Calculated properties

Within r2SCAN+rVV10, tetragonal Ag2CuSnSe4 in No. 82 is found to have an elastic tensor component C11 of 70.7 GPa, an elastic tensor component C12 of 57.6 GPa, an elastic tensor component C13 of 54.5 GPa, an elastic tensor component C33 of 65.8 GPa, an elastic tensor component C44 of 16.3 GPa and an elastic tensor component C66 of 20.5 GPa. Within r2SCAN meta-GGA, TaCrB3 in Cmcm is found to have an elastic tensor component C11 of 485 GPa, an elastic tensor component C12 of 140 GPa, an elastic tensor component C13 of 139 GPa, an elastic tensor component C22 of 547 GPa, an elastic tensor component C23 of 74.6 GPa and an elastic tensor component C33 of 603 GPa. Within r2SCAN meta-GGA, monoclinic Rh2IrGa8 in No. 12 is found to have an elastic tensor component C11 of 209 GPa, an elastic tensor component C12 of 93.0 GPa, an elastic tensor component C13 of 93.9 GPa, an elastic tensor component C22 of 182 GPa, an elastic tensor component C23 of 108 GPa and an elastic tensor component C33 of 193 GPa. Within r2SCAN meta-GGA, MgHfN2 in I41/amd is found to have an elastic tensor component C11 of 444 GPa, an elastic tensor component C12 of 132 GPa, an elastic tensor component C13 of 117 GPa, an elastic tensor component C33 of 281 GPa, an elastic tensor component C44 of 177 GPa and an elastic tensor component C66 of 188 GPa. MgNbPd6 in P4/mmm was studied in r2SCAN meta-GGA, where its elastic tensor component C11 equals 290 GPa, its elastic tensor component C12 equals 86.0 GPa, its elastic tensor component C13 equals 144 GPa, its elastic tensor component C33 equals 256 GPa, its elastic tensor component C44 equals 112 GPa and its elastic tensor component C66 equals 49.1 GPa. Within r2SCAN meta-GGA, orthorhombic Sr4PtCu3 in No. 25 is found to have an elastic tensor component C44 of 22.0 GPa, an elastic tensor component C55 of 22.8 GPa and an elastic tensor component C66 of 21.1 GPa. Within r2SCAN meta-GGA, orthorhombic Y2MgIr2 in No. 71 is found to have an elastic tensor component C11 of 149 GPa, an elastic tensor component C12 of 88.6 GPa, an elastic tensor component C13 of 76.0 GPa, an elastic tensor component C22 of 212 GPa, an elastic tensor component C23 of 56.5 GPa and an elastic tensor component C33 of 168 GPa. orthorhombic Ca5MgAu6 in No. 71 was studied in r2SCAN meta-GGA, where its elastic tensor component C44 equals 21.1 GPa, its elastic tensor component C55 equals 12.4 GPa and its elastic tensor component C66 equals 18.0 GPa. Within r2SCAN+rVV10, NiSeCl in Pmmn is found to have an elastic tensor component C44 of 18.4 GPa, an elastic tensor component C55 of 14.8 GPa and an elastic tensor component C66 of 32.3 GPa. Within r2SCAN meta-GGA, CaMgZn in P4/nmm is found to have an elastic tensor component C11 of 47.2 GPa, an elastic tensor component C12 of 33.4 GPa, an elastic tensor component C13 of 29.9 GPa, an elastic tensor component C33 of 51.8 GPa, an elastic tensor component C44 of 25.8 GPa and an elastic tensor component C66 of 35.5 GPa. Within r2SCAN meta-GGA, monoclinic ZrNi3Si2 in No. 12 is found to have an elastic tensor component C44 of 114 GPa, an elastic tensor component C55 of 83.1 GPa, an elastic tensor component C66 of 99.9 GPa, an elastic tensor component C15 of 9.2 GPa, an elastic tensor component C25 of 11.7 GPa and an elastic tensor component C35 of -16.9 GPa. Within r2SCAN+rVV10, orthorhombic BiCdSe2Br in No. 62 is found to have an elastic tensor component C11 of 58.6 GPa, an elastic tensor component C12 of 33.3 GPa, an elastic tensor component C13 of 31.9 GPa, an elastic tensor component C22 of 76.6 GPa, an elastic tensor component C23 of 28.1 GPa and an elastic tensor component C33 of 54.0 GPa. Ca2NiIr3Ga4 in P-4m2 was studied in r2SCAN meta-GGA, where its elastic tensor component C11 equals 158 GPa, its elastic tensor component C12 equals 84.0 GPa, its elastic tensor component C13 equals 118 GPa, its elastic tensor component C33 equals 182 GPa, its elastic tensor component C44 equals 35.8 GPa and its elastic tensor component C66 equals 39.4 GPa. Within r2SCAN meta-GGA, monoclinic Y2Zn2Ga in No. 12 is found to have an elastic tensor component C44 of 66.6 GPa, an elastic tensor component C55 of 41.0 GPa, an elastic tensor component C66 of 43.4 GPa, an elastic tensor component C15 of 0.8 GPa, an elastic tensor component C25 of 2.0 GPa and an elastic tensor component C35 of 4.7 GPa. Within r2SCAN meta-GGA, Hf3Rh2PdGaAl2 in Amm2 is found to have an elastic tensor component C11 of 168 GPa, an elastic tensor component C12 of 150 GPa, an elastic tensor component C13 of 145 GPa, an elastic tensor component C22 of 249 GPa, an elastic tensor component C23 of 118 GPa and an elastic tensor component C33 of 252 GPa. Within r2SCAN+rVV10, monoclinic C3H15Cl3MnNO3P in No. 4 is found to have an elastic tensor component C11 of 35.9 GPa, an elastic tensor component C12 of 11.2 GPa, an elastic tensor component C13 of 14.3 GPa, an elastic tensor component C22 of 35.8 GPa, an elastic tensor component C23 of 14.0 GPa and an elastic tensor component C33 of 37.6 GPa.